DFT results

trigonal InSiO3 (space group #162) by PET-OMAD-S (machine-learned potential) => cell volume (10 atoms) 135.5 Å³
trigonal AlInN2 (space group #156) by r2SCAN meta-GGA => cell volume (12 atoms) 155.1 Å³
InPt2Si2 (space group C2/m) by DFT (PBEsol) => cell volume (10 atoms) 169.2 Å³, volume per atom 16.92 Å³
cubic InAu4La (space group #216) by r2SCAN meta-GGA => cell volume (Z = 4) 509.8 Å³
SrMn3Fe4O12 (space group Immm) by PBE+U => cell volume 429.6 Å³, number of formula units Z 2
rhombohedral YSr2 (space group #166) by HSE06 hybrid DFT => cell volume (hexagonal axes, 9 atoms) 419.1 Å³, volume per atom 46.57 Å³
MgLu (space group Pm-3m) by r2SCAN meta-GGA => cell volume 51.42 Å³, number of atoms in the cell 2
Ni9Al2Ge (space group P4/mmm) by DFT (PBEsol) => cell volume 131.0 Å³, number of atoms in the cell 12
rhombohedral AgCr6Se8 (space group #148) by rMS-RPBEl => cell volume (hexagonal axes, Z = 3) 833.0 Å³, volume per atom 18.51 Å³
trigonal Sc3YC2Se2 (space group #156) by r2SCAN meta-GGA => cell volume 138.8 Å³, number of formula units Z 1
NiAs-type CrSe (space group P63/mmc) by CHGNet 0.3.0 (machine-learned potential) (remark: not the ground state) => cell volume 77.04 Å³, number of atoms in the cell 4, volume per atom 19.26 Å³
tetragonal Bi5SiS4 (space group #87) by HSE06 hybrid DFT => cell volume 523.0 Å³, number of atoms in the cell 20